First-principles data

Within DFT-PBE, tetragonal Cs2PdBi2 (P4/mmm, no. 123) is found to have a conventional cell volume of 949.0 Å³ and a number of atoms in the cell of 20.
Within r²SCAN+rVV10, monoclinic TiSnO4 (Pc, no. 7) is found to have a conventional cell volume (Z = 2) of 134.6 Å³.